Calculated properties

r2SCAN run on AuMo3N (Pm-3m), 197Au Mössbauer effect finished: Mössbauer quadrupole splitting of gold = 0.00 mm/s
r2SCAN run on AgAuInPd (F-43m), 197Au Mössbauer effect finished: Mössbauer quadrupole splitting of gold = 0.00 mm/s